Simulation summary

CsRhF6 (R-3) by r2SCAN+SOC (remark: other calculations of this phase find no net moment) -> total magnetic moment 1.98 μB/formula unit
Tl2SnTe3 (Immm) by r2SCAN+rVV10 -> magnetic moment 0.00 μB/formula unit
NbTi₂La₂RbO₁₀ (P4mm) by DFT (r2SCAN) -> magnetic moment 0.00 μB/formula unit
NiCo₂V (R3̄m) by DFT (r2SCAN) -> magnetic moment 1.14 μB per formula unit
Ta2MnPt9 (P4/mmm) by DFT (r2SCAN) (remark: other calculations of this phase find no net moment) -> total spin moment 4.97 μB per formula unit
Zr3Fe4Ge2Si2 (Immm) by DFT (r2SCAN) -> magnetic moment 0.00 μB per formula unit
Ga₂Ni₅Mn (I4/mmm) by DFT (r2SCAN) (remark: not the ground state) -> total magnetic moment 5.47 μB/formula unit
Ga₄Pb₃O₁₂ (P1̄) by DFT (r2SCAN) -> net magnetic moment per f.u. 0.00 μ_B
FeTe (Fm3̄m) by AM05 (remark: not the ground state) -> total magnetic moment 2.50 μB/formula unit
Ni₂NpGe₂ (I4/mmm) by DFT (r2SCAN) -> total magnetic moment 0.00 μB/formula unit
Zr₃HfC₄ (Pm3̄m) by DFT (PBEsol) -> magnetic moment 0.00 μB/formula unit
TlLiNaKF₆ (P2₁) by DFT (r2SCAN) -> net magnetic moment 0.00 μB/formula unit
ZnMg₃Se₄ (P4̄3m) by r2SCAN+rVV10 -> magnetic moment 0.00 μB/formula unit
CaB12 (Fm-3m) by DFT (PBE) -> net magnetic moment 0.00 μB per formula unit
HFeO₂ (Cmcm) by DFT (r2SCAN) (remark: not the ground state) -> net moment 4.96 μB/formula unit
BaRuAsO6 (P312) by DFT (r2SCAN) (remark: not the ground state) -> net moment 3.00 μB/formula unit
ZrLi₇N₂ (P3̄m1) by DFT (r2SCAN) -> total magnetic moment 0.00 μB/formula unit
Th3Cd2C (P4132) by DFT (r2SCAN) -> magnetic moment 0.00 μB per formula unit
Be₂RaAs₂ (I4/mmm) by r2SCANh -> magnetic moment per formula unit 0.00 μB
Ga₂YLa₂ (P4/mbm) by DFT (r2SCAN) -> magnetic moment per formula unit 0.00 μB
rock-salt CeN by RPBE -> magnetic moment 0.5 μB/formula unit
BaSrS2 (R-3m) by hybrid DFT (HSE06) -> total spin moment per formula unit 0.00 μB
Hg₃MnSe₄ (P4̄3m) by DFT (PBEsol) (remark: other calculations of this phase find no net moment) -> net magnetic moment 4.96 μB per formula unit
Al₂VNb (P4/mmm) by DFT (r2SCAN) -> net moment 0.00 μB/formula unit